Calculated properties

crystal & symmetry & theory & remark & density of states within about 0.2 eV of the Fermi energy [states/eV per atom] & largest single-site spin moment (m_max) [Bohr magnetons] & maximum absolute site-resolved orbital moment m_orb [Bohr magnetons] \\
\hline
FeIr₂Mg₃ & P4/mmm, #123 & r2SCAN+SOC & not the ground state & 0.357 & 3.083 & 0.073 \\